- monoclinic Cd2K3SbO6 in C2/m, temperature: 300, bands: hse06, carriers: electrons, doping: 19: perturbation theory (r2SCAN) clamped-ion permittivity ε∞ used for AMSET transport calculations 3.6
- CaRh2O4 in Pnma: perturbation theory (r2SCAN) clamped-ion permittivity ε∞ used for AMSET transport calculations 7.9
- tetragonal CdCu2Cl4 in I-42m, temperature: 900, bands: hse06, carriers: electrons, doping: 19: perturbation theory (r2SCAN) clamped-ion permittivity ε∞ used for AMSET transport calculations 3.8
- Sc2Se3 in Fddd, temperature: 900, bands: hse06, carriers: electrons, doping: 19: perturbation theory (r2SCAN) clamped-ion permittivity ε∞ used for AMSET transport calculations 8.4
- Cu2InGaTe4 in I-4: perturbation theory (r2SCAN) clamped-ion permittivity ε∞ used for AMSET transport calculations 11.7
- Sr3Co(CN)3 in P63/m: perturbation theory (r2SCAN) clamped-ion permittivity ε∞ used for AMSET transport calculations 5.5
- orthorhombic HfPbSe3 in Pnma, temperature: 600, bands: hse06, carriers: electrons, doping: 19: perturbation theory (r2SCAN) clamped-ion permittivity ε∞ used for AMSET transport calculations 9.2
- monoclinic Se2S in C2, temperature: 900, bands: hse06, carriers: electrons, doping: 19: perturbation theory (r2SCAN) clamped-ion permittivity ε∞ used for AMSET transport calculations 6.6